Simulation summary

## BaFeNpO₅ in C2/c
DFT-HSE06 results
calculated band gap: 1.41 eV

## PmGdO2I2 in P4mm
DFT-HSE06 results
remark: 4f levels left out
calculated band gap: 4.54 eV

## RbBaCoH6 in F-43m
DFT-HSE06 results
calculated band gap: 4.24 eV

## ordered Rb₁.₅K₀.₅Te in P-4m2
WC results
calculated band gap: 1.96 eV

## Mg₂InIrO₆ in R3
DFT-HSE06 results
calculated band gap: 1.52 eV

## MgHf2P3 in P-3m1
DFT-r2SCAN results
calculated band gap: 0.00 eV

## CuAsO₄ in C2/c
DFT-PBEsol results
calculated band gap: 0.98 eV

## CoNi₅Te₈ in F-43m
DFT (LDA) results
calculated band gap: 0.00 eV

## Sc₄InAl₂N₇ in R3m
DFT-PBEsol results
calculated band gap: 0.74 eV

## K2RuO2F4 in C2/m
DFT-r2SCAN results
calculated band gap: 1.45 eV

## RaSrInSbO₆ in F-43m
DFT-HSE06 results
calculated band gap: 2.65 eV

## Rb₂TlCu₂Cl₆ in P-1
DFT-HSE06 results
calculated band gap: 0.00 eV

## TbAuGe in P63mc
DFT-r2SCAN results
remark: 4f levels left out
calculated band gap: 0.00 eV

## La₄Pd₃PtSi₄ in C2
DFT-PBEsol results
calculated band gap: 0.00 eV

## FePdAs in P21/m
DFT-r2SCAN results
calculated band gap: 0.00 eV

## SrCuSbOSe₂ in P2₁/m
DFT-HSE06 results
calculated band gap: 1.86 eV

## Ba₄GeTeIBr in P2/m
DFT-HSE06 results
calculated band gap: 0.50 eV

## Cs₂ScAlC₄O₁₂ in P-1
evGW0@r²SCAN results
calculated band gap: 7.50 eV

## CoThI in P-3m1
r²SCAN+rVV10 results
calculated band gap: 0.00 eV

## LaCu₀.₆₂₅Ga₀.₃₇₅O₃ in R-3c, random substitutional alloy
DFT-HSE06 results
calculated band gap: 1.82 eV

## Sn₂HfSiO₆ in R3
evGW0@r²SCAN results
calculated band gap: 3.41 eV

## ordered KCd₀.₅Zn₀.₅As in Ibam
r²SCAN+rVV10 results
calculated band gap: 0.68 eV

## Ni₂PdSe₄ in Fd-3m
DFT-HSE06 results
calculated band gap: 0.00 eV

## Mn₃Cr₃Se₈ in R-3m
DFT-r2SCAN results
calculated band gap: 0.00 eV